Simulation summary

According to GGA-PBEsol, Ag2VPO6 (space group C2/m, #12) ((010)-plane biaxial strain: +1%) has a min. optical phonon freq. at Γ (imag. as negative) of 13.42 cm^-1, a mean clamped-ion dielectric constant of 5.233 and a polarization-averaged long-wavelength refractive index of 2.288.
At the r²SCAN level, NiCu4Au (space group C2/m, #12) shows an elastic constant C44 of 83.4 GPa, an elastic constant C55 of 48.2 GPa, an elastic constant C66 of 79.5 GPa, an elastic constant C15 of 22.7 GPa, an elastic constant C25 of -3.3 GPa and an elastic constant C35 of -17.4 GPa.
According to r2SCAN+SOC, Ra3Fe2O8 (space group R-3m) has an orbital moment of Fe for c-axis magnetisation of -0.012 Bohr magnetons and an orbital moment per Fe atom (M ∥ a) of -0.022 Bohr magnetons.
At the r²SCAN level, Hf3Cu4Si2 (space group P-62m) (remark: without LO-TO splitting) shows a highest phonon wavenumber at q = 0 (without LO–TO splitting) of 377 cm^-1.
According to r2SCAN with HSE06 band edges, a Ta5Si3/Si(111) stack, with C segregated at the interface (remark: this method failed its lab check) has a barrier height ΦBn of 0.52 eV and a barrier height ΦBp of 0.60 eV.
At the r²SCAN level, LaLuO3 (space group R-3, #148) (temperature: 300 K) shows a κ_lat of 6.2 W/mK, an isotopically pure lattice thermal conductivity of 6.2 W/mK, a lattice thermal conductivity including grain-boundary scattering (100 nm grains) of 3.8 W/mK, a lattice thermal diffusivity αL of 2.8 mm²/s, a volumetric heat capacity at constant volume of 2.26 MJ/(m³ K) and an anharmonic linewidth/frequency (heat-capacity-weighted, %) of 2.7.
According to GGA-PBEsol, Lu6Al2CO (space group P4/mmm, #123) (2/2 SL) has a formation energy from the elements of -0.92 eV/atom.
At the HISS level, a two-dimensional crystal of Cu2TeBr6 (space group R-3, #148) (1 layer thick) shows an average electron effective mass of 0.54 mₑ.
According to r2SCAN with HSE06 band edges, AlCa on amorphous ZrO2 (remark: a learned potential made the glass; doubtful) has a barrier height ΦBp of 4.343 eV.
According to r²SCAN, V4GeAsN2 (space group P-6m2) has a Ge local moment of -0.05 Bohr magnetons and an As local moment of 0.10 Bohr magnetons.
According to r2SCAN+rVV10 with HSE06 band edges, a Cl vacancy defect (Vac_Cl) in AgAuCl4 (space group C2/c, #15) (8f site, fractional coordinates 0.14, 0.32, 0.65) has an unpaired electron count at charge 0 of 1 and an unpaired electron count at charge -1 of 0.00.
At the r²SCAN level, CaYSi4 (space group Immm, #71) shows a nearest-neighbour spacing d(Si–Si) of 2.34 Å, a shortest Y–Si distance of 3.08 Å and a shortest Ca–Si distance of 3.09 Å.
At the r²SCAN level, Cu2CdSiTeS3 (space group Pmn21, #31) shows a mass per unit volume of 4.84 g cm⁻³, a formation energy ΔEcp relative to the most competing phases of 64 meV per atom and an E_coh per atom of 3.58 eV/atom.
According to HSE, an interstitial B atom (B_i) in a-Al2MgO4 (remark: this method failed its lab check; a learned potential made the glass) has a σ of ε(+3/+2) − E_VBM over sites of 0.46 eV, a σ of ε(+2/+1) − E_VBM over sites of 0.29 eV and a σ of ε(+3/+1) − E_VBM over sites of 0.32 eV.
According to r2SCAN+rVV10, a film of cubic TmIn3(111) on cubic ZrO2(111) (remark: this method failed a lab check: work of separation) has a work of separation per unit area of 1.05 J m⁻².
According to r2SCAN+U, TlNi2SbO6 (space group R3, #146) has a volume per atom of 11.4 Å³/atom.
At the HSE level, Lu2GeTe (space group I-42d, #122) shows a volume per atom of 36.2 Å³/atom.
According to r²SCAN, CaCu3Si2 (space group C2/m) has an ε″ (interband, 0.5 eV) of 74, an ε″ (interband, 0.75 eV) of 36, an ε″ (interband, 1 eV) of 25, an ε″ (interband, 1.25 eV) of 23, an ε″ (interband, 1.5 eV) of 18 and an ε″ (interband, 2 eV) of 9.8.
At the r²SCAN level, NZP-type RbHf2(PO4)3 shows a theoretical lowest direct bandgap including spin-orbit interaction of 5.82 eV.
At the r2SCAN+rVV10 level, CsInThCl6 (space group P-31c) shows a principal EFG component Vzz at the Cs site of 4.33 ×10²¹ V/m², an EFG asymmetry (Cs) of 0.00, a modulus of the cesium nuclear quadrupole coupling e²Qq/h of 0.359 MHz, a highest pure quadrupole resonance frequency of cesium of 0.077 MHz, a principal EFG component Vzz at the In site of 1.76 ×10²¹ V/m² and an EFG asymmetry (In) of 0.00.
According to r²SCAN, Ca3Al2N4 (space group Pnna, #52) (temperature: 600 K) has a phonon thermal conductivity in the a direction inside one 100 nm grain of 2.1 W/mK, an intragrain lattice thermal conductivity along b for a grain size of 100 nm of 3.4 W/mK and a κL along c in a single 100 nm grain of 1.9 W/mK.
At the r²SCAN level, Co3GeSi2 (space group P6/mmm) shows a perceptual lightness L* of 79, a CIELAB a* (+ red, − green) of 1, a yellowness (b*) of 22 and a chroma (C*ab) of 22.
According to r2SCAN with HSE06 band edges, Cl on O's site in Bi2MgO5 (space group Pbca) (site 8c at 0.19 0.55 0.48, in equilibrium with the phases into which the crystal would decompose) has a ΔHf (EF = E_VBM + Eg/2) of 1.67 eV.
According to r²SCAN, Zr3TiSe4 (space group Fdd2) (-2.4% biaxial strain in the (100) plane) has a near-Fermi-level density of states (DOS, window half-width ≈ 0.4 eV) of 0.481 states/eV per atom, a ΔE vs. the undeformed cell of 14.52 meV per atom and an avg. in-plane stress (+ = tension) of -5.088 GPa.
At the r2SCAN+rVV10 level, SrCaCo (space group C2/m) shows a highest spin moment in any atom-centred sphere of 1.75 Bohr magnetons.
According to r²SCAN, Ti3NbAl3 (space group P63/m, #176) has a plasma energy of 1.97 eV, a Fermi-surface rms average of vF of 2.35 ×10⁵ m/s, a resistivity–mean free path product (ρλ) of 31.3 ×10⁻¹⁶ Ω m², a lowest Drude plasma frequency of 1.87 eV, a maximum plasma energy ħω_p of 2.15 eV and a resistivity × MFP along the best axis of 25.8 ×10⁻¹⁶ Ω m².
According to r2SCAN+rVV10, Rb2Sc2PaTe6 (space group C2/m, #12) has a tellurium 5s occupation number per atom of 1.7, a mean energy of the filled tellurium 5s states measured from the valence band edge of -10.95 eV, a tellurium 5p occupation number per atom of 4.7 and a mean energy of the filled tellurium 5p states measured from the valence band edge of -2.56 eV.
At the r2SCAN shifted to the HSE06 gap level, Pa(SO4)2Cl (space group P-3m1, #164) shows a refractive index n (λ → ∞) of 1.94, an electronic dielectric constant of 3.75, a n(589 nm) of 2.03, a long-wavelength birefringence of 0.105, a 589 nm birefringence of 0.134 and a Vd of 11.
At the GGA-PBEsol level, V2MoZrN4 (space group P-6m2, #187) shows a near-Fermi-level density of states (DOS, window half-width ≈ 0.2 eV) of 0.595 states/eV per atom, a Voigt–Reuss–Hill shear modulus of 179.5 GPa, a VRH Young's modulus of 452.5 GPa, an elastic constant C11 of 507.6 GPa, an elastic constant C12 of 194.1 GPa and an elastic constant C13 of 203.8 GPa.
At the r2SCAN+rVV10 level, PtTeS on PdS2 shows a binding energy per unit area of 16.9 meV/Å², a d_interlayer of 3.07 Å and a potential step due to the interface dipole of 0.309 eV.
According to r²SCAN, Li3AlN2 (space group Ia-3, #206) has an average frequency weighted by the Li partial VDOS of 469 cm^-1, an average frequency weighted by the Al partial VDOS of 430 cm^-1 and an average frequency weighted by the N partial VDOS of 512 cm^-1.
At the r2SCAN+rVV10 level, Rb6Au2ICl3 (space group C2/m) shows a ⟨V_Bader⟩(Rb) of 29.3 Å³, a ⟨V_Bader⟩(Au) of 52.4 Å³, a ⟨V_Bader⟩(I) of 59.0 Å³ and a ⟨V_Bader⟩(Cl) of 40.8 Å³.